Formula; Symmetry; Functional; Remark; Hole eff. mass (directional harmonic avg.) [m_e]
monoclinic ZnGe2O5; C2/c, monoclinic; r2SCAN meta-GGA; doubtful; 2.422
Cu2HgSiS4; I-42m; r2SCAN meta-GGA; -; 0.464